DFT results

DFT-r2SCAN gives GaNiTa (Cmcm, orthorhombic) a calculated band gap of 0.0 eV.